Simulation summary

PtCu$_3$Zn$_6$ (P2$_1$/m, no. 11) / DFT (r2SCAN) / E_above_hull: 56 meV per atom / cohesive energy: 2.81 eV/atom / D(E$_F$): 0.25 per eV per atom / Sommerfeld constant without mass enhancement: 6.0 mJ/(mol K²) / density ρ: 9.82 g cm⁻³ / energy of formation including the spin-orbit interaction: -0.180 eV/atom